At the HSE06+D3 level, CuScSnS3 (space group Cmc2_1) shows an average volume per atom of 18.8 A^3/atom.
According to PET-OMat-S (machine-learned potential), Ba2Ge2AsP3 (space group C2) (+0.8% uniaxial strain along [001]) has an average volume per atom of 27.2 A^3/atom.